At the r2SCAN with HSE06 band edges level, interstitial O in Ca11Al14O32 in C2 shows a ZPL position for hole capture by a center of charge -1 of 2.59 eV and a relaxation energy for hole capture in charge state -1 of 3.10 eV.
At the DFT-r2SCAN level, Eu$_5$Ta$_4$O$_{15}$ in #164 shows a N(E$_F$) of 0.23 per eV per atom.
According to DFT-r2SCAN, D019 ZrNi3 in P63/mmc has an E$_{form}$ of -0.44 eV per atom.
According to PBEsol+DMFT, the point defect Ga$_{\mathrm{Zn}}$ (14-fold site) in Y$_4$FeZn$_3$ in #123 (sublattice concentration 1/12) has a maximum long-time d-shell magnetic moment in the paramagnetic phase of 1.959 μ_B and a max. instantaneous d moment of 2.385 μ_B.
At the DFT-r2SCAN level, YbRh2Si2 in I4/mmm shows an Yb 5d partial density of states at the Fermi level per eV per Yb atom of 0.32, an Yb 4f partial density of states at the Fermi level per eV per Yb atom of 2.09, a Rh 4d partial density of states at the Fermi level per eV per Rh atom of 0.25 and a Si 3p partial density of states at the Fermi level per eV per Si atom of 0.18.
According to r2SCAN with HSE06 band edges, the point defect H$_{\mathrm{i}}$ in RbLiMoO$_4$ in #9 has a no. of unpaired electrons for defect charge +1 of 0.00, a no. of unpaired electrons for defect charge 0 of 1 and a no. of unpaired electrons for defect charge -1 of 0.00.
According to r2SCAN+rVV10, Cs$_4$Ac$_3$BiS$_8$ in #166 has a computed bandgap of 2.86 eV.
According to DFT-r2SCAN, Y$_3$Mg$_3$CuAgGa in #174 has an incompressibility of 63 GPa.
At the r2SCAN+SOC level, KHgTlCl6 in P312 (remark: doubtful) shows a hole conductivity effective mass (directional harmonic mean) of 3.439 m₀.
According to r2SCAN+rVV10, BiGaTe in #6 has an E$_{exfol}$ of 17.2 meV/Å^2, an exfoliation energy per atom of 82 meV atom⁻¹, a work function difference ΔΦ between the two faces of the monolayer of 0.56 eV, a monolayer thickness between outermost atomic centers of 4.17 Å and a repeat distance per layer in the bulk of 7.31 Å.
At the r2SCAN with HSE06 band edges level, the point defect Ge$_{\mathrm{B}}$ in CaB$_4$O$_7$ in #31 (4b site (0.12, 0.67, 0.49), under growth conditions most favorable to the defect) shows a defect formation energy at the valence band maximum (q = 0) of 4.50 eV, a defect formation energy at the valence band maximum (q = -1) of 8.54 eV, a defect formation energy at the valence band maximum (q = -2) of 16.38 eV and a defect formation energy at the valence band maximum (q = -3) of 22.70 eV.
At the r2SCAN+rVV10 level, TaMoN(001) (P4/nmm) on ScNiSb(100) (F-43m) (remark: this method failed a lab check: work of separation) shows a work of separation (WoS) of 1.78 J/m².
According to DFT (LDA), SrCu2 in P6/mmm (on the lattice of SrZn2) has a density of states N(E) averaged over approximately E$_F$ ± 0.2 eV of 0.365 states/eV per atom and a mean Fermi speed of 7.219 10⁵ m/s.
At the r2SCAN with spin–orbit coupling level, electron transport in Cs$_2$TlBiF$_6$ in #225 shows a thermoelectric power (TEP) at 900 K with doping of 1e+18 per cubic centimetre of -541 uV/K, a thermoelectric power (TEP) at 900 K with doping of 1e+19 per cubic centimetre of -345 uV/K and a thermoelectric power (TEP) at 900 K with doping of 1e+20 per cubic centimetre of -164 uV/K.
According to DFT-r2SCAN, Ra2CmOsO6 in Fm-3m has a spin splitting between the valence band edges of 0.53 eV and an opposite-spin conduction band edge above the CBM of 2.63 eV.
At the DFT-HSE06 level, Pd$_6$CuAu$_2$Zn$_3$ in #65 shows a wavenumber of the lowest-lying optical phonon at the Brillouin zone centre (negative if imaginary) of 66.03 cm⁻¹.